Computed values

BeSnN₂ (space group Pna2₁), at a temperature of 300 K by r²SCAN -> 3rd-order/2nd-order force ratio in percent for thermal displacements with classical statistics 13, percentage of the inverse lifetime of heat-carrying phonons due to four-phonon collisions 1, percentage contribution of tunneling to thermal conductivity 1
C20H38N2O8 (space group P-1) by r2SCAN+rVV10 -> carbon 2p occupation number per atom 2.7, occupied C 2p band centre relative to the VBM -5.22 eV, hydrogen 1s occupation number per atom 0.7, occupied H 1s band centre relative to the VBM -5.09 eV, oxygen 2p occupation number per atom 4.5, occupied O 2p band centre relative to the VBM -3.23 eV
Li₈TaNb₇O₂₄ (space group R3) by r²SCAN -> calculated electronic band gap E_g in the nonpolar reference state 2.99 eV
Co₃Al₄ (space group R-3m) by r²SCAN -> Bader partial charge averaged over Co sites -2.13 e, Bader partial charge averaged over Al sites 1.60 e
Sn(OH)Br (space group Pnma) by r2SCAN+rVV10 -> mass per unit volume 4.85 g cm⁻³, decomposition energy ΔE_d (compound minus competing phases) 10 meV per atom, cohesive energy 3.61 eV atom⁻¹
HgCdO₂ (space group R-3m), Hg vacancy defect, chemical potential limit: equilibrium with host decomposition phases by r2SCAN with HSE06 band edges (remark: further charges may be stable) -> defect formation energy with E_F halfway between the VBM and CBM 1.93 eV
In₃Ga₂P₄As (space group Imm2) by PBEsol -> lowest optical phonon frequency at Γ (imaginary shown as negative) 49.06 cm-1
Rb₂AgPbF₆ (space group Fm-3m) by r²SCAN -> σ_abs/V for a small spherical nanoparticle in water at λ = 400–700 nm 1.1 μm²/μm³, σ_abs/V for a small spherical nanoparticle in water at λ = 700–1350 nm 35 μm²/μm³
AgCrMo₂O₈ (space group P-3m1) by r2SCAN+U -> maximum spin moment within an atomic sphere 2.37 μB
KNaCmF₆ (space group P-3) by r²SCAN -> d_NN(Cm–F) 2.20 angstrom, Na–F nearest-neighbor distance 2.25 angstrom, K–F nearest-neighbor distance 2.61 angstrom
Pd4Cu5Au2 (space group C2/m) by r²SCAN -> average atomic basin volume of palladium from Bader analysis 15.5 Å³, average atomic basin volume of copper from Bader analysis 11.2 Å³, average atomic basin volume of gold from Bader analysis 17.7 Å³
C₈H₉NO₉Zn (space group P-1) by r2SCAN+rVV10 -> zz component of the N electric-field-gradient tensor in its principal axis system -2.59 ×10²¹ V/m², quadrupole asymmetry parameter for nitrogen 0.17, magnitude of the N quadrupole coupling constant 1.28 MHz, highest nuclear quadrupole resonance frequency of nitrogen 1.01 MHz, zz component of the Zn electric-field-gradient tensor in its principal axis system 1.77 ×10²¹ V/m², quadrupole asymmetry parameter for zinc 0.55
CuCd2GaTe4 (space group I-42m) by r²SCAN -> r2SCAN high-frequency relative permittivity 9.47
Sc₂Ni₄AlSi₃ (space group P-4m2) by r²SCAN -> magnitude of the Al quadrupole coupling constant 4.50 MHz, highest nuclear quadrupole resonance frequency of aluminum 1.35 MHz
C₂H₂₀CuLi₂N₆O₂₂P₆ (space group P-1) by r2SCAN+U+rVV10 -> Cu magnetic moment 0.79 μB
K₂Te(111) (Fm-3m)/Na₃P(10-10) (P6₃/mmc) by r2SCAN+rVV10 with HSE06 band edges -> barrier height for holes going from K₂Te to Na₃P -1.08 eV, barrier height for electrons going from Na₃P to K₂Te 0.546 eV